Computed values

PET-OMAD-S (machine-learned potential) run on orthorhombic TiNbW2N4 [Amm2, #38] finished: unit cell volume (Z = 2) = 160.6 Å³
DFT-LDA run on Pt3VSe2Te6 [P3m1] (remark: doubtful) finished: unit cell volume (Z = 1) = 272.8 Å³
DFT (r2SCAN) run on tetragonal HfMn2AsP [P4/mmm, #123] finished: unit cell volume (Z = 2) = 137.6 Å³, volume per atom = 13.76 Å³
SevenNet-0 (machine-learned potential) run on cubic HfO2 [Fm-3m, #225] finished: unit cell volume = 130.7 Å³, number of atoms in the cell = 12
DFT-LDA run on tetragonal Cu2MgCl4 [P-42m, #111] finished: unit cell volume = 141.2 Å³, number of formula units Z = 1
SG4 run on monoclinic WP2 [C2/m, #12] finished: unit cell volume (12 atoms) = 172.0 Å³
r2SCAN+rVV10 run on tetragonal WMo2Cr [P4/mmm, #123] finished: unit cell volume (Z = 1) = 58.47 Å³
hybrid DFT (HSE06) run on tetragonal Pd2PtAu [P4/mmm, #123] finished: unit cell volume = 62.23 Å³, number of atoms in the cell = 4
DFT (r2SCAN) run on orthorhombic Co2S3 [Pbcn, #60] finished: unit cell volume (Z = 4) = 270.2 Å³, volume per atom = 13.51 Å³
hybrid DFT (HSE06) run on rhombohedral BeZn4S3Te2 [R3m, #160] finished: unit cell volume (hexagonal axes) = 668.4 Å³, number of atoms in the cell = 30
rigid-ion Morse (force field) run on SrMg2O3 [Immm] finished: unit cell volume (12 atoms) = 149.4 Å³, volume per atom = 12.45 Å³
HSE06+D3 run on rhombohedral TiGeO3 [R-3, #148] finished: unit cell volume (hexagonal axes) = 402.6 Å³, number of formula units Z = 6
DFT (r2SCAN) run on orthorhombic Ga4PAs2Sb [Amm2, #38] finished: unit cell volume = 379.1 Å³, number of atoms in the cell = 16
DFT-LDA run on cubic Zr5SiN8 [F-43m, #216] finished: unit cell volume = 690.8 Å³, number of atoms in the cell = 56, volume per atom = 12.34 Å³
MS2 run on cubic Ba3TiO5 [P-43m, #215] finished: unit cell volume = 177.4 Å³, number of atoms in the cell = 9
r2SCAN+rVV10 run on rhombohedral GeAsTe3 [R3m, #160] finished: unit cell volume (hexagonal axes, Z = 3) = 416.1 Å³